r2SCAN run on MgAu6Al5 (space group Cmmm) finished: Au-5d N(EF) per eV per Au atom = 0.063, Al-3p N(EF) per eV per Al atom = 0.20
HSE06+SOC run on BaZrSi3O9 (space group P-6c2), hole transport finished: S at carrier concentration 1e+18 cm⁻³ and T = 600 K = 763 μV/K, S at carrier concentration 1e+19 cm⁻³ and T = 600 K = 565 μV/K, S at carrier concentration 1e+20 cm⁻³ and T = 600 K = 366 μV/K, S at carrier concentration 1e+21 cm⁻³ and T = 600 K = 172 μV/K